[r²SCAN] rhombohedral Ca3Co2O6 (R-3c): cell volume V (hexagonal axes, Z = 6) = 733.3 Å³